Simulation summary

Rh5Si2B (Pbam, No. 55) by DFT-r2SCAN → reflectance (450 nm) 49 %, reflectance (550 nm) 53 %, reflectance (633 nm) 59 %, reflectance (650 nm) 60 %
Y2CSb (R-3m, No. 166) by DFT-r2SCAN → reflectance (450 nm) 47 %, reflectance (550 nm) 50 %, reflectance (633 nm) 49 %, reflectance (650 nm) 50 %